Computed values

At the r²SCAN level, tetragonal Sc4WRu5 (space group P4/mmm, no. 123) shows an electronic density of states near the Fermi level (within about 0.4 eV) of 0.590 states/eV per atom.

At the r²SCAN+rVV10 level, the LiGa(100) (Fd-3m)/CuRhO2(01-12) (R-3m) interface (remark: this method failed a lab check: work of separation) shows a separation work of 2.03 J/m2.

At the r²SCAN level, TiNi2Au (space group Pmmn) shows a bare Drude plasma energy of 3.76 eV, an unscreened plasma energy (minimum over polarisation directions) of 3.05 eV, a lowest volume plasmon energy E_p of 12.42 eV, an α_s (opaque sample) of 41 %, a T_lum (film thickness 10 nm) of 15 % and a hyperbolic bandwidth of 0.00 eV.

According to r²SCAN, tetragonal YbRh2Ge2 (space group I4/mmm, no. 139) has a modulus of elasticity in shear of 66.0 GPa, a Young's modulus of elasticity of 169 GPa, a Poisson ratio (ν) of 0.28, a density of 9.95 g/cm^3, a bulk modulus (K) of 127 GPa and an A^U of 0.19.

At the DSH level, tetragonal Pb2CdS3 (space group I4/mmm, no. 139) shows a calculated band gap of 0.92 eV.

According to DFT-LDA, FePtNi2 (space group P4/mmm) has a net spin moment of 1.13 Bohr magnetons per atom.

At the r²SCAN+rVV10 level, K2NaBiCl6 (space group P21/c) shows an occupied Cl 3p band center relative to the valence band maximum of -1.38 eV.

According to r²SCAN, orthorhombic Ni4Cu3In (space group Pmma, no. 51) has a ⟨V_Bader⟩(Ni) of 11.7 Å3, a ⟨V_Bader⟩(Cu) of 11.4 Å3 and a ⟨V_Bader⟩(In) of 14.4 Å3.

According to HSE, tetragonal AgCuZnSiSe4 (space group I-4, no. 82) (-1% biaxial strain in the (100) plane) has a calculated minimum direct band gap of 1.423 eV, a strain energy E_s of 0.994 meV atom⁻¹ and a mean biaxial stress (tension positive) of -0.705 GPa.

At the r²SCAN level, the 155Gd Mössbauer parameters of tetragonal GdCu2O4 (space group I41/a, no. 88) shows an isomer shift δ at the Gd site referred to a source embedded in SmPd3 of 0.52 mm/s, an eQV_zz(Gd) of 1.32 mm/s, a zz component of the Gd electric-field-gradient tensor in its principal axis system of 3.00 ×10²¹ V/m² and an asymmetry parameter η of the Gd EFG tensor of 0.39.

At the r²SCAN level, Sc3TiRu4 (space group R-3m) shows a reflectance at 450 nm of 49 %, a reflectance at 550 nm of 49 %, a reflectance at 633 nm of 45 % and a reflectance at 650 nm of 44 %.

According to r²SCAN+rVV10, orthorhombic Rb2ZrBi2 (space group Ibam, no. 72) has a number of 6p electrons per bismuth atom in filled states of 4.1 and an occupied Bi 6p band center relative to the valence band maximum of -1.55 eV.

According to TPSS, La2InSi (space group Amm2) has an electronic density of states near the Fermi level (within about 0.2 eV) of 1.019 states/eV per atom and an average electron speed at the Fermi level of 2.258 10⁵ m/s.

According to r²SCAN, orthorhombic BeCa2O3 (space group Imm2, no. 44) has a formation energy from the elements of -2.81 eV atom⁻¹.

At the GGA-PBEsol level, orthorhombic HfPt3Zr4N2 (space group Fmmm, no. 69) shows an electronic density of states near the Fermi level (within about 0.2 eV) of 0.828 states/eV per atom.

At the r²SCAN level, CaHgC4N4S4 (space group I-4) shows an electron effective mass of 1.75 m0.

At the TASK level, D03 Fe3Ga (space group Fm-3m) shows a net spin moment of 1.95 Bohr magnetons per atom.

At the rev-vdW-DF2 level, rhombohedral Sc4SSeTe4 (space group R3m, no. 160) shows a V/N of 26.6 Å³/atom.

At the r²SCAN level, tetragonal CrCo2Rh (space group I-4m2, no. 119) shows a Fermi-level DOS projected onto Cr 3d orbitals (per eV per Cr atom) of 0.57, a Fermi-level DOS projected onto Co 3d orbitals (per eV per Co atom) of 0.79 and a Fermi-level DOS projected onto Rh 4d orbitals (per eV per Rh atom) of 0.41.

According to r²SCAN, rhombohedral Gd6SeO12 (space group R-3, no. 148) has an n-type DOS effective mass of 1.0 m0, a 300 K effective density of conduction-band states N_C of 2.6e+19 cm^-3, a gap to the next-higher conduction band in the same spin channel of 2.09 eV, a m_h of 5.4 m0, a valence-band density-of-states effective mass of 14 m0 and a 300 K effective density of valence-band states N_V of 1.3e+21 cm^-3.

According to r²SCAN with HSE06 band edges, Ta on the Mo site (TaMo) in orthorhombic Mo2O4(P2O7) (space group Pnma, no. 62) (site 4c at 0.25 0.25 0.48) (remark: further charges may be stable) has an E_ZPL (electron capture, initial charge 0) of 2.37 eV, a structural relaxation energy after a defect of charge 0 captures an electron of 1.74 eV, an average phonon energy for electron capture in charge state 0 of 68 meV and a classical electron capture barrier for charge state 0 of 0.06 eV.

At the r²SCAN+U level, monoclinic Ca2CoTiO6 (space group P21/c, no. 14) shows a net spin moment of 0.00 Bohr magnetons per atom.

According to r²SCAN, orthorhombic SrAg (space group Pnma, no. 62) has a reflectance at 450 nm of 62 %, a reflectance at 550 nm of 60 %, a reflectance at 633 nm of 65 % and a reflectance at 650 nm of 65 %.

At the r²SCAN+rVV10 with HSE06 band edges level, NiO(100) (Fm-3m)/NiF2(100) (P42/mnm) shows a VBO (NiO − NiF2) of 2.83 eV and a CBO (NiO − NiF2) of 1.47 eV.

At the r²SCAN level, orthorhombic Rh2InGe (space group Pmmn, no. 59) shows a real dielectric function ε_1(633 nm) of -1.5 and an imaginary part of the relative permittivity at 633 nm of 17.

According to r²SCAN+rVV10, Li2Zn2InGa5As8 (space group Pmm2) has a net spin moment of 0.00 Bohr magnetons per atom.

At the SevenNet-0 (machine-learned potential) level, monoclinic strontium monoaluminate (space group P21/m, no. 11) shows a lowest q = 0 optical phonon frequency ν_opt (minus sign if imaginary) of 107.6 cm⁻¹.

At the r²SCAN level, rhombohedral Sr2Pt6BSb (space group R-3m, no. 166) shows a DOS at the Fermi level (SOC included) of 0.27 per eV per atom.

At the r²SCAN level, Sr2Pt5Si4 (space group Fmmm) shows a d_NN(Pt–Si) of 2.45 Å and a d_NN(Sr–Si) of 3.26 Å.

At the r²SCAN shifted to the HSE06 gap level, Li3MnAmN3 (space group R-3) shows a RI (long-wavelength limit) of 4.91, an optical dielectric constant of 24.1, a refractive index n (λ = 589 nm) of 2.64, an optical anisotropy Δn in the long-wavelength limit of 2.607, a double refraction for 589 nm light of 0.731 and a direct absorption edge (α = 1 μm⁻¹) of 0.64 eV.

At the r²SCAN level, trigonal Nb8Fe13Si3 (space group P-3m1, no. 164) shows a bulk elastic modulus of 181 GPa.

At the r²SCAN+rVV10 level, rhombohedral As2Se2S (space group R-3m, no. 166) shows an electron effective mass of 0.18 m0.